First-principles data

r2SCAN run on CSi5 [C2/m] finished: conventional cell volume = 396.9 Å³, number of formula units Z = 4, volume per atom = 16.54 Å³